Calculated properties

Compound, Space group, Functional, Remark, Result
TaNb3Co4P4, Pm, DFT (r2SCAN), -, cell volume 150.6 Å³; number of atoms in the cell 12
ZrAuAl, F-43m, DFT (r2SCAN), -, cell volume V 249.1 Å³; number of formula units Z 4
LaRuGe, P4/nmm, CHGNet 0.3.0 (machine-learned potential), -, cell volume (6 atoms) 132.7 Å³; volume per atom 22.11 Å³
VC, Immm, PET-OMat-S (machine-learned potential), -, unit cell volume 36.02 Å³; number of atoms in the cell 4
LiNiAl2, Fm-3m, MACE-MPA-0 (machine-learned potential), -, cell volume 201.7 Å³; number of atoms in the cell 16
Ni5Zn2Sb, Cmmm, DFT (r2SCAN), -, cell volume V 196.5 Å³; number of atoms in the cell 16
SrHg2In2, I4/mmm, MS-PBEl, -, unit-cell volume (10 atoms) 273.3 Å³
W2IrAg, Pmmm, DFT (r2SCAN), -, volume of the unit cell 61.69 Å³; number of formula units Z 1; volume per atom 15.42 Å³
PdSi2, I4/mcm, HSEsol, -, cell volume V (12 atoms) 173.3 Å³; volume per atom 14.44 Å³
KTlO2, P63/mmc, SevenNet-l3i5 (machine-learned potential), -, unit cell volume 131.7 Å³; number of atoms in the cell 8
MoN, F-43m, r²SCAN+D3(BJ), -, volume of the conventional unit cell (8 atoms) 98.30 Å³
Nb3Au, Pm-3n, DFT-LDA, -, conventional cell volume (8 atoms) 135.4 Å³
K2Li4BiAs, Pmm2, PBEsol+D3(BJ), -, unit cell volume (8 atoms) 188.7 Å³
RbCaPuCl6, P-31c, r²SCAN+rVV10, -, cell volume 596.2 Å³; number of atoms in the cell 18
CsLiTe, P-6m2, MACE-MPA-0 (machine-learned potential), -, volume of the unit cell 115.0 Å³; number of atoms in the cell 3; volume per atom 38.33 Å³
Sc3Hf2AuGa3, P63/mcm, DFT (r2SCAN), -, unit cell volume (Z = 2) 354.1 Å³; volume per atom 19.67 Å³
delta-WN, P-6m2, DFT (r2SCAN), -, unit-cell volume 20.50 Å³; number of atoms in the cell 2
GeGaSbS4, I-4m2, DFT (PBEsol), -, unit cell volume (Z = 2) 289.6 Å³; volume per atom 20.68 Å³
V5Mo3, Cmmm, DFT (PBEsol), -, cell volume (16 atoms) 220.7 Å³
BiGa2Se4, P4/nnc, HSE06+D3, -, volume of the conventional unit cell 710.6 Å³; number of atoms in the cell 28
Ba2CaWO6, C2/m, DFT (r2SCAN), -, volume of the unit cell 298.4 Å³; number of atoms in the cell 20
Ca2Zr2S5, P-3m1, DFT (PBE), -, volume of the unit cell (Z = 1) 205.2 Å³
AlPO4, I-4, PET-OMat-S (machine-learned potential), -, cell volume V 193.1 Å³; number of atoms in the cell 12; volume per atom 16.10 Å³
WVSn2S8, C2/m, MACE-MPA-0 (machine-learned potential), -, unit cell volume (Z = 2) 526.9 Å³; volume per atom 21.95 Å³
YW4B, P21/m, DFT (r2SCAN), -, conventional cell volume 794.9 Å³; number of atoms in the cell 48; volume per atom 16.56 Å³
Y3TlZnP4, P-43m, WC, -, unit cell volume 262.5 Å³; number of atoms in the cell 9; volume per atom 29.16 Å³
ScTiFe4, F-43m, DFT (r2SCAN), doubtful, unit cell volume 335.5 Å³; number of atoms in the cell 24; volume per atom 13.98 Å³
Sc2SeS2, Immm, DFT (r2SCAN), -, cell volume V (Z = 2) 228.3 Å³; volume per atom 22.83 Å³
Ni5PdFe2, I4/mmm, DFT (PBEsol), -, unit-cell volume (Z = 2) 179.9 Å³
FePd4Au, Pmmm, HISS, -, cell volume (6 atoms) 92.11 Å³
Rb2KNaCu2P2, Pm, DFT (r2SCAN), -, volume of the conventional unit cell 213.4 Å³; number of atoms in the cell 8
trigonal BaSi2, P-3m1, DFT (r2SCAN), -, cell volume 76.67 Å³; number of formula units Z 1; volume per atom 25.56 Å³